Simulation summary

Calculations on Al1 Mg1 Pd2 (P4/mmm, #123) with r2SCAN yield a Pd-4d N(E<sub>F</sub>) per eV per Pd atom of 0.22 and an Al-3p N(E<sub>F</sub>) per eV per Al atom of 0.37. Calculations on Pt1 Rh2 Sn3 Y3 (P-62m, #189) with r2SCAN yield a wavelength at the reflectance minimum of 630 nm and a reflectance at the local minimum of the reflection spectrum of 48 %. With r2SCAN, we obtain for Co3 Si4 W1 (R3, #146) (remark: without LO-TO splitting) a highest-frequency Γ mode without LO–TO splitting of 452 cm^-1. Calculations on Fe1 Pt1 Sb2 Ti2 (I-42d, #122) with r2SCAN yield a Kurtz–Perry effective second-harmonic generation coefficient d<sub>KP</sub> of 12.8 pm/V, a maximum second-order NLO coefficient d for co-polarized fundamental and SH waves of 17.5 pm/V and a Miller's delta of 0.002 pm/V. With HSE06, we obtain for Mo1 Nd2 O14 Te4 (P-1, #2) (remark: 4f levels left out) a computed band gap E<sub>g</sub> of 4.42 eV. With r2SCAN, we obtain for a Bi1 Ti1(0001) slab (P6<sub>3</sub>/mmc, #194) (outermost layer a half-occupied layer of Bi, subsurface Ti) a surface energy per unit area of 1.32 J m⁻². Calculations on Ca1 Ga4 Ni1 Rh2 (R-3m, #166) with r2SCAN yield a volume-specific absorption cross-section σ<sub>abs</sub>/V of a small sphere in H₂O (400–700 nm) of 24 μm²/μm³ and a volume-specific absorption cross-section σ<sub>abs</sub>/V of a small sphere in H₂O (700–1350 nm) of 5.2 μm²/μm³. With r2SCAN, we obtain for RhSi on Ge(100) an interface energy of 1.15 J m⁻². With r2SCAN+rVV10, we obtain for La6SnAs2Se3 (C2/m) an electronic density of states N(E<sub>F</sub>) with SO coupling of 0.35 per eV per atom. With r2SCAN, we obtain for Ta4FeZn (P4/mcc) an enthalpy of formation of -0.02 eV atom⁻¹. Calculations on BaSrSi (P4/nmm) with r2SCAN yield an elastic constant C<sub>11</sub> of 50.8 GPa, an elastic constant C<sub>12</sub> of 3.6 GPa, an elastic constant C<sub>13</sub> of 20.2 GPa, an elastic constant C<sub>33</sub> of 54.7 GPa, an elastic constant C<sub>44</sub> of 8.2 GPa and an elastic constant C<sub>66</sub> of 17.7 GPa. Calculations on N2 Pt1 Sr2 (I4/mmm, #139) with HSE06 yield an ε<sub>∞</sub> of 7.20, a RI of 2.68, an optical birefringence of 0.798, an electronic zero-frequency reflectivity R(0) of 0.209 and an optical polarizability of 15.3 Å³ per formula unit. With r2SCAN+rVV10, we obtain for BaSr3Bi2O (I4mm) a V<sub>zz</sub> at the Ba nucleus of 4.33 ×10²¹ V/m², an EFG asymmetry parameter η at the Ba site of 0.00, a magnitude of C<sub>Q</sub>(Ba) of 24.7 MHz, a highest pure quadrupole resonance frequency of barium of 12.4 MHz, a V<sub>zz</sub> at the O nucleus of 2.26 ×10²¹ V/m² and an EFG asymmetry parameter η at the O site of 0.00. Calculations on a Fe3 Ru1 Ta2(10-10) slab (P6<sub>3</sub>/mmc, #194) (film 12.4 angstroms in thickness) with HSE12 yield a computed band gap E<sub>g</sub> of 0.00 eV. With HISS, we obtain for Al4 As3 Ga1 N2 (I-4m2, #119) a volume of 16.6 A^3/atom. Calculations on F6 Ge1 Mn1 Na2 (R3, #146) with r2SCAN+U yield a d<sub>NN</sub>(Mn–F) of 2.12 angstrom, a d<sub>NN</sub>(Ge–F) of 2.16 angstrom and a d<sub>NN</sub>(Na–F) of 2.20 angstrom.